DFT results

With r2SCAN, we obtain for La2RuPN (P4/nmm) a wavelength of the dip in reflectivity of 670 nm and a reflectance at the local minimum of the reflection spectrum of 37 %.